DFT results

Task: estimate the r2SCAN+rVV10 result for Ba$_{2}$SrCaSb$_{2}$O [Immm, orthorhombic].
Answer: lattice vibrational entropy at 50 K 44.1 J/(mol K), lattice vibrational entropy at 100 K 117.6 J/(mol K), lattice vibrational entropy at 200 K 219.8 J/(mol K), lattice vibrational entropy at 298 K 284.9 J/(mol K), lattice vibrational entropy at 600 K 404.6 J/(mol K) and lattice vibrational entropy at 1000 K 493.5 J/(mol K)

Q: What does r2SCAN+rVV10 give for NbBr5 [P-1]?
A: The lattice vibrational entropy at 50 K is 55.8 J/(mol K), the lattice vibrational entropy at 100 K is 120.6 J/(mol K), the lattice vibrational entropy at 200 K is 207.6 J/(mol K), the lattice vibrational entropy at 298 K is 264.0 J/(mol K), the lattice vibrational entropy at 600 K is 366.0 J/(mol K) and the lattice vibrational entropy at 1000 K is 442.2 J/(mol K).
When NbBr5 (phase not stated) is measured, the standard entropy is 258.8 J/(mol K) (298 K).

Q: What does DFT (r2SCAN) give for Sc2OsPt [Fm-3m]?
A: The energy above the convex hull is 44 meV per atom, the crystal binding energy relative to isolated atoms is 6.38 eV atom⁻¹, the electronic DOS g(E$_{F}$) is 0.21 per eV per atom, the unrenormalized Sommerfeld coefficient γ$_{0}$ is 2.00 mJ/(mol K²), the volumetric mass density is 11.7 g/cm³ and the DFT+SOC formation energy is -0.892 eV atom⁻¹.

Task: estimate the PBEsol+DMFT result for Ca2RuRhGe2 [P-4m2].
Answer: Sommerfeld coefficient γ 8.346 mJ/(mol K²)

Q: What does PBEsol+DMFT give for LuNi$_{5}$ [P6/mmm, hexagonal] (under uniaxial strain of +3% in the [0001] direction)?
A: The Sommerfeld coefficient γ is 42.108 mJ/(mol K²).

Task: estimate the DFT (r2SCAN) result for Mg$_{5}$InAl [C2/c, monoclinic].
Answer: energy above the convex hull 94 meV per atom, crystal binding energy relative to isolated atoms 2.05 eV atom⁻¹, electronic DOS g(E$_{F}$) 0.35 per eV per atom, unrenormalized Sommerfeld coefficient γ$_{0}$ 5.81 mJ/(mol K²) and volumetric mass density 2.81 g/cm³

Task: estimate the r2SCAN+rVV10 result for Pb$_{2}$Bi$_{2}$Se$_{5}$ [P$\bar{3}$m1, trigonal].
Answer: lattice vibrational entropy at 50 K 84.6 J/(mol K), lattice vibrational entropy at 100 K 197.1 J/(mol K), lattice vibrational entropy at 200 K 339.3 J/(mol K), lattice vibrational entropy at 298 K 425.7 J/(mol K), lattice vibrational entropy at 600 K 581.4 J/(mol K) and lattice vibrational entropy at 1000 K 695.7 J/(mol K)

Q: What does PBEsol+DMFT give for TaVSi2P2 [P4mm]?
A: The Sommerfeld coefficient γ is 3.942 mJ/(mol K²).

Task: estimate the DFT (r2SCAN) result for Lu$_{2}$Si$_{2}$O$_{7}$ [C2/m, monoclinic].
Answer: lattice vibrational entropy at 50 K 14 J/(mol K), lattice vibrational entropy at 100 K 51 J/(mol K), lattice vibrational entropy at 200 K 126 J/(mol K), lattice vibrational entropy at 298 K 192 J/(mol K), lattice vibrational entropy at 600 K 345 J/(mol K) and lattice vibrational entropy at 1000 K 474 J/(mol K)

Task: estimate the DFT (r2SCAN) result for Ho$_{5}$Si$_{3}$C [P6$_{3}$/mcm, hexagonal].
Answer: energy above the convex hull 33 meV per atom, electronic DOS g(E$_{F}$) 0.70 per eV per atom, unrenormalized Sommerfeld coefficient γ$_{0}$ 14.94 mJ/(mol K²) and volumetric mass density 7.87 g/cm³

Task: estimate the r2SCAN+rVV10 result for amorphous Al$_{0.53}$Ti$_{0.47}$O$_{1.735}$ (remark: a learned potential made the glass).
Answer: vibrational entropy S$_{vib}$ at 300 K 1.78 k_B per atom and zero-point energy per atom 83.3 meV per atom

Q: What does DFT-PBEsol give for WAl [P-6m2]?
A: The standard entropy at 298.15 K is 59.56 J/(mol K).

Q: What does DFT (r2SCAN) give for SrIr2Ga9 [P6/mmm]?
A: The energy above the convex hull is 35 meV per atom, the crystal binding energy relative to isolated atoms is 3.90 eV atom⁻¹, the electronic DOS g(E$_{F}$) is 0.14 per eV per atom, the unrenormalized Sommerfeld coefficient γ$_{0}$ is 4.0 mJ/(mol K²), the volumetric mass density is 8.12 g/cm³ and the DFT+SOC formation energy is -0.425 eV atom⁻¹.

Q: What does DFT (r2SCAN) give for Hf$_{2}$Co$_{3}$ [Cmce, orthorhombic]?
A: The energy above the convex hull is 123 meV per atom, the crystal binding energy relative to isolated atoms is 5.60 eV atom⁻¹, the electronic DOS g(E$_{F}$) is 0.74 per eV per atom, the unrenormalized Sommerfeld coefficient γ$_{0}$ is 8.75 mJ/(mol K²), the volumetric mass density is 11.92 g/cm³ and the DFT+SOC formation energy is -0.227 eV atom⁻¹.

Q: What does DFT (r2SCAN) give for Sc$_{2}$ZrRu$_{3}$ [P$\bar{3}$m1, trigonal]?
A: The energy above the convex hull is 0.0 meV per atom, the crystal binding energy relative to isolated atoms is 6.10 eV atom⁻¹, the electronic DOS g(E$_{F}$) is 0.53 per eV per atom, the unrenormalized Sommerfeld coefficient γ$_{0}$ is 7.50 mJ/(mol K²) and the volumetric mass density is 8.09 g/cm³.

Task: estimate the PBEsol+DMFT result for Sr$_{3}$MnN$_{3}$ [P6$_{3}$/m, hexagonal] (+0.5% (0001) biaxial strain).
Answer: Sommerfeld coefficient γ 46.613 mJ/(mol K²)